Calculated properties

r²SCAN predicts that C40 molybdenum disilicide has a specific heat at 300 K of 0.421 J/(g K).